Calculated properties

Calculations on Ni hopping between interstitial positions in monoclinic gallia (Ga2O3) (space group C2/m, No. 12) (β-phase, 2+ charge state, unpaired electrons: 2) with r²SCAN yield a migration energy barrier along the [0 1 0] direction of 0.47 eV and an upper bound for the barrier height of long-range 3-D migration of 1.12 eV.